First-principles data

Formula & Symmetry & Method & Result \\
\hline
ordered Cd0.125Zn0.875Se & F-43m & r²SCAN+rVV10 & conventional cell volume 1483 Å³; number of atoms in the cell 64 \\
Ni3In7 & Im-3m & r²SCAN & volume of the unit cell 774.4 Å³; number of formula units Z 4 \\
Li6WO6 & R-3 & r²SCAN & unit-cell volume (hexagonal axes, Z = 3) 366.2 Å³ \\
full-Heusler TaFe2Al & Fm-3m & r²SCAN & volume of the unit cell (16 atoms) 201.9 Å³ \\
NbRh2Co & P4/mmm & r²SCAN & cell volume V 54.41 Å³; number of atoms in the cell 4 \\
hcp hafnium metal & - & PBEsol & unit-cell volume 43.05 Å³; number of atoms in the cell 2; volume per atom 21.53 Å³ \\
Ta2Ru2NiCo3 & C2/m & r²SCAN+SOC & volume of the unit cell 204.5 Å³; number of atoms in the cell 16 \\
Ni2AlSi3 & R3m & r²SCAN & cell volume V (hexagonal axes) 238.3 Å³; number of formula units Z 3 \\